Computed values

Formula  Symmetry  Case  Method  Surface ionization energy [eV]
Cs3Zr7BCl20(10-11) slab  R-3c  outermost layer Cl (out of ZrCl3), subsurface 2 Cl (out of ZrCl4), ZrCl (out of ZrCl3), Cl, Zr, Cl, 2 Cl and Zr, from the bulk band edges  hybrid DFT (HSE06)  5.28
Y5GaS9(001) slab  P-1  outermost layer 2 S, subsurface Y, from the bulk band edges  hybrid DFT (HSE06)  6.74
BiSiSe3(0001) slab  R-3  outermost layer 3 Se, subsurface Si, from the bulk band edges  r²SCAN+rVV10  5.41
half-Heusler TiCoSb(110) slab  -  outermost layer TiCoSb, subsurface TiCoSb, from the bulk band edges  hybrid DFT (HSE06)  4.69